DFT results

According to DFT-r2SCAN, barium metatantalate (P3̄1m, no. 162) has a K0 of 97 GPa.
According to PET-OMat-S (machine-learned potential), Ti₄NbWAl₆ (C2/m, no. 12) has a K0 of 126 GPa.
According to r2SCAN+rVV10, Ba₃Bi₂O₈ (R3̄m, no. 166) has a K0 of 71 GPa.
At the DFT (LDA) level, Mg₂Cu (Fm3̄m, no. 225) (cell parameters taken from Mg₂Ni) shows a K0 of 70 GPa.
At the DFT-r2SCAN level, Ba₂Rh₆SnAs (R3̄, no. 148) shows a K0 of 113 GPa.
According to r2SCAN+U, Y₂MnHfO₆ (P2₁/c, no. 14) has a K0 of 152 GPa.
At the r2SCAN+rVV10 level, Ba₃BPS₇ (Pnma, no. 62) shows a K0 of 37 GPa.
At the DFT-r2SCAN level, VNi₉Ge₂ (P4/mmm, no. 123) shows a K0 of 222 GPa.
At the DFT-r2SCAN level, Cs2Rb4O (I4/mmm) shows a K0 of 3 GPa.
At the DFT-r2SCAN level, NaRuO₃ (Pnma, no. 62) shows a K0 of 160 GPa.
At the DFT-r2SCAN level, Ba₂CrNbO₆ (P6₃/mmc, no. 194) shows a K0 of 149 GPa.
According to DFT-r2SCAN, Cs₂PtH₆ (Fm3̄m, no. 225) has a K0 of 14 GPa.
According to B3LYP, B1 caesium fluoride has a K0 of 21 GPa. Experiment gives it a bulk modulus of 25 GPa.
According to DFT-r2SCAN, Sr₂AgAu₃Ge₄ (P4̄m2, no. 115) has a K0 of 78 GPa.
At the rVV10 level, CoSr₂I₆ (C2/m, no. 12) shows a K0 of 23 GPa.
At the DFT-r2SCAN level, Co₂OsSi₄ (I4₁/a, no. 88) shows a K0 of 203 GPa.